cesium copper tungsten oxide (Cs2Cu2W3O12) (P212121, #19) was studied in r²SCAN+U (remark: the magnetic order is undecided), where its total magnetic moment per formula unit equals 0.00 μB.